{"formula": "Cd2TeSe", "sg": "P-4m2", "xc": "G0W0@r²SCAN (with r²SCAN's spin-orbit coupling added)", "calculated difference between the direct and fundamental band gaps (G0W0+SOC) [eV]": 0.00}